| compound | space group | method | bulk modulus in the Reuss approximation at T = 300 K from the r2SCAN meta-GGA [GPa] |
|---|---|---|---|
| BaGdZn₂Ge₂ | No. 194 | r²SCAN, Reuss's bound at 300 K | 58.7 |